DFT results

inverse spinel SnCo2O4 (Imma, orthorhombic) by r²SCAN -> unit-cell volume (Z = 4) 322.6 Å³
rhombohedral Sn2Ge3SeTe4 (R3m, rhombohedral) by rVV10 -> unit-cell volume (hexagonal axes) 906.6 Å³, number of formula units Z 3
orthorhombic PtRb2O2 (Immm, orthorhombic) by GGA-PBE -> unit-cell volume (Z = 2) 189.9 Å³
rhombohedral CoLa6O12 (R-3, rhombohedral) by r²SCAN -> unit-cell volume (hexagonal axes, Z = 3) 891.6 Å³